Computed values

With PBEsol+DMFT, we obtain for ScTi2Mn3 (P4/mmm, tetragonal) a γ of 45.366 mJ/(mol K²).
Calculations on Li2Tl (Cmcm, orthorhombic) with r2SCAN, harmonic, at constant volume yield a harmonic heat capacity CV at 298 K (r2SCAN) of 68.1 J/(mol K).
Calculations on Hf3Ti2Ga3 (P63/mcm) with r2SCAN meta-GGA yield a hull distance of 0.0 meV per atom, an E_coh per atom of 5.18 eV atom⁻¹, a density of states at the Fermi energy of 0.55 per eV per atom, a band-structure Sommerfeld coefficient γ_band of 10.40 mJ/(mol K²), a density of 9.63 g/cm3 and a formation energy per atom including spin-orbit coupling of -0.561 eV atom⁻¹.
Calculations on galaxite (MnAl2O4) with r2SCAN+U, quasi-harmonic to first order, at constant pressure, with the electrons' part, if any yield a heat capacity at constant pressure at room temperature (r2SCAN+U) of 121.8 J/(mol K). In experiments on it, the heat capacity is 124.63 J/(mol K) (298 K).
With a learned potential, harmonic, at constant volume, without any electrons' part, on a structure that the potential relaxed and DFT didn't, we obtain for PbY2O2 (I4/mmm, tetragonal) a lattice specific heat Cv at 298 K (harmonic phonons, ML potential) of 104.5 J/(mol K).
With r2SCAN meta-GGA, we obtain for Na2BeF4 (P21/c, monoclinic) a heat capacity at 50 K and constant volume of 26.6 J/(mol K), a heat capacity at 100 K and constant volume of 70.7 J/(mol K), a heat capacity at 200 K and constant volume of 116.9 J/(mol K), a heat capacity at 298 K and constant volume of 138.6 J/(mol K), a heat capacity at 600 K and constant volume of 162.4 J/(mol K) and a heat capacity at 1000 K and constant volume of 170.1 J/(mol K).
Calculations on LaRuC2 (Cmcm, orthorhombic) with PBEsol+DMFT yield a γ of 6.132 mJ/(mol K²).
Calculations on LaPdGa2Ge (C2, monoclinic) with PBEsol+DMFT yield a γ of 2.485 mJ/(mol K²).
With r2SCAN meta-GGA, we obtain for ordered ZnGe0.5Si0.5N2 (I-42m, tetragonal) a heat capacity at 50 K and constant volume of 7.2 J/(mol K), a heat capacity at 100 K and constant volume of 23.6 J/(mol K), a heat capacity at 200 K and constant volume of 48.8 J/(mol K), a heat capacity at 298 K and constant volume of 66.4 J/(mol K), a heat capacity at 600 K and constant volume of 88.4 J/(mol K) and a heat capacity at 1000 K and constant volume of 95.6 J/(mol K).
With PBEsol+DMFT, we obtain for a (1 0 0) slab of Ta4CoSi (I422, tetragonal) (6.1 Å thick film) a γ of 24.246 mJ/(mol K²).
With PBEsol+DMFT, we obtain for Ti2V3Cu (R-3m, rhombohedral) a γ of 21.312 mJ/(mol K²).
With r2SCAN meta-GGA, we obtain for ordered ScPt2Ge0.5Si0.5 (Amm2, orthorhombic) a hull distance of 7 meV per atom, an E_coh per atom of 6.04 eV atom⁻¹, a density of states at the Fermi energy of 0.27 per eV per atom, a band-structure Sommerfeld coefficient γ_band of 2.56 mJ/(mol K²), a density of 12.41 g/cm3 and a formation energy per atom including spin-orbit coupling of -1.100 eV atom⁻¹.
With r2SCAN+rVV10, we obtain for gray As (R-3m, rhombohedral) a lattice vibrational entropy at 50 K of 4.4 J/(mol K), a lattice vibrational entropy at 100 K of 13.1 J/(mol K), a lattice vibrational entropy at 200 K of 26.9 J/(mol K), a lattice vibrational entropy at 298 K of 36.1 J/(mol K), a lattice vibrational entropy at 600 K of 53.1 J/(mol K) and a lattice vibrational entropy at 1000 K of 65.7 J/(mol K). As measured, As (R-3m) has a standard entropy of 35.15 J/(mol K) (298 K).
Calculations on Nb2Ru3Pd3 (Pmmm, orthorhombic) with r2SCAN meta-GGA yield a hull distance of 53 meV per atom, an E_coh per atom of 5.77 eV atom⁻¹, a density of states at the Fermi energy of 0.67 per eV per atom, a band-structure Sommerfeld coefficient γ_band of 12.72 mJ/(mol K²) and a density of 11.34 g/cm3.
Calculations on EuLuPd2 (P4/mmm, tetragonal) with r2SCAN meta-GGA yield a hull distance of 6 meV per atom, an E_coh per atom of 4.50 eV atom⁻¹, a density of states at the Fermi energy of 0.56 per eV per atom, a band-structure Sommerfeld coefficient γ_band of 5.32 mJ/(mol K²) and a density of 10.31 g/cm3.
With r2SCAN meta-GGA, we obtain for La3MnGaS7 (P63, hexagonal) a heat capacity at 50 K and constant volume of 79 J/(mol K), a heat capacity at 100 K and constant volume of 175 J/(mol K), a heat capacity at 200 K and constant volume of 253 J/(mol K), a heat capacity at 298 K and constant volume of 277 J/(mol K), a heat capacity at 600 K and constant volume of 294 J/(mol K) and a heat capacity at 1000 K and constant volume of 298 J/(mol K).
With r2SCAN+rVV10, we obtain for amorphous Si0.7Al0.3O0.457N0.928 (remark: a learned potential made the glass) a S_vib at room temperature of 1.36 k_B per atom and a phonon zero-point energy of 105 meV per atom.
Calculations on SrPdAs (P-6m2, hexagonal) with r2SCAN meta-GGA yield a hull distance of 0.0 meV per atom, an E_coh per atom of 4.00 eV atom⁻¹, a density of states at the Fermi energy of 0.52 per eV per atom, a band-structure Sommerfeld coefficient γ_band of 3.69 mJ/(mol K²) and a density of 6.28 g/cm3.
Calculations on In7RhGeO8 (F-43m) with r2SCAN meta-GGA yield a heat capacity at 50 K and constant volume of 83 J/(mol K), a heat capacity at 100 K and constant volume of 182 J/(mol K), a heat capacity at 200 K and constant volume of 301 J/(mol K), a heat capacity at 298 K and constant volume of 355 J/(mol K), a heat capacity at 600 K and constant volume of 403 J/(mol K) and a heat capacity at 1000 K and constant volume of 416 J/(mol K).
With PBEsol, harmonic, at constant volume, we obtain for perovskite KZnF3 (Pm-3m, cubic) (element: F) a vibrational heat capacity at 298 K from PBEsol harmonic phonon calculations of 113.0 J/(mol K).
Calculations on ScAg4 (I4/m) with r2SCAN, quasi-harmonic to first order, at constant pressure, with the electrons' part, if any yield a heat capacity at constant pressure at room temperature (r2SCAN) of 126.0 J/(mol K).
Calculations on NiRuSbO6 (P-31c, trigonal) with r2SCAN+U yield a lattice vibrational entropy at 50 K of 7.2 J/(mol K), a lattice vibrational entropy at 100 K of 32.4 J/(mol K), a lattice vibrational entropy at 200 K of 94.5 J/(mol K), a lattice vibrational entropy at 298 K of 152.1 J/(mol K), a lattice vibrational entropy at 600 K of 283.5 J/(mol K) and a lattice vibrational entropy at 1000 K of 392.4 J/(mol K).
Calculations on RbLiNpCl6 (P-31c, trigonal) with r2SCAN+rVV10 yield a lattice vibrational entropy at 50 K of 78.3 J/(mol K), a lattice vibrational entropy at 100 K of 165.6 J/(mol K), a lattice vibrational entropy at 200 K of 290.7 J/(mol K), a lattice vibrational entropy at 298 K of 373.5 J/(mol K), a lattice vibrational entropy at 600 K of 525.6 J/(mol K) and a lattice vibrational entropy at 1000 K of 639.0 J/(mol K).
Calculations on La2Ni9Zn (Cmmm) with r2SCAN meta-GGA yield a hull distance of 6 meV per atom, an E_coh per atom of 4.53 eV atom⁻¹, a density of states at the Fermi energy of 0.71 per eV per atom, a band-structure Sommerfeld coefficient γ_band of 20.2 mJ/(mol K²) and a density of 8.47 g/cm3.
With r2SCAN meta-GGA, we obtain for Mo3Ru2N (P4132, cubic) a hull distance of 31 meV per atom, an E_coh per atom of 5.89 eV atom⁻¹, a density of states at the Fermi energy of 0.95 per eV per atom, a band-structure Sommerfeld coefficient γ_band of 13.38 mJ/(mol K²) and a density of 10.67 g/cm3.
With r2SCAN meta-GGA, we obtain for Mg3Ag2Au2 (C2/m, monoclinic) a hull distance of 40 meV per atom, an E_coh per atom of 2.91 eV atom⁻¹, a density of states at the Fermi energy of 0.27 per eV per atom, a band-structure Sommerfeld coefficient γ_band of 4.55 mJ/(mol K²), a density of 9.14 g/cm3 and a formation energy per atom including spin-orbit coupling of -0.389 eV atom⁻¹.
With PBEsol+DMFT at 600 K with a fixed double counting, we obtain for A15 Ti3Hg (Pm-3n) a share of the density of states projected onto magnetic ions at the poorer gap edge in dynamical mean-field theory (0 if there is no gap or a wide band sets it) of 0.00 % and an electronic heat capacity coefficient by DMFT of 13.64 mJ/(mol K²).
With PBEsol+DMFT, we obtain for PdCo6 (C2/m) a γ of 105.35 mJ/(mol K²).
With PBEsol+DMFT, we obtain for VPt (P4/mmm) a γ of 4.652 mJ/(mol K²).
Calculations on rocksalt RbI with DFT (PBEsol) yield a directionally averaged linear coefficient of thermal expansion (CTE) at room temperature of 41.41 ×10⁻⁶ K⁻¹, a Grüneisen parameter at room temperature of 1.622, a heat capacity at constant pressure (300 K) of 52.54 J/(mol K) and a S(298.15 K) of 118.24 J/(mol K). Measurements on it find a linear thermal expansion coefficient of 43 10⁻⁶/K (NaCl type), a Grüneisen parameter of 1.511 (rock salt, single crystal, 298 K), a heat capacity of 53.18 J/(mol K) (298 K) and a standard entropy of 118 J/(mol K) (cubic, 298 K).
Calculations on HfZr2CoNi2Al3 (Amm2, orthorhombic) (under biaxial strain of +2% in the (001) plane, other dimensions fixed) with PBEsol+DMFT yield a γ of 16.542 mJ/(mol K²).
Calculations on Pu2Ir3Zn (R-3m, rhombohedral) with r2SCAN meta-GGA yield a hull distance of 2 meV per atom, an E_coh per atom of 5.55 eV atom⁻¹, a density of states at the Fermi energy of 1.24 per eV per atom, a band-structure Sommerfeld coefficient γ_band of 17.58 mJ/(mol K²), a density of 17.59 g/cm3 and a formation energy per atom including spin-orbit coupling of -0.688 eV atom⁻¹.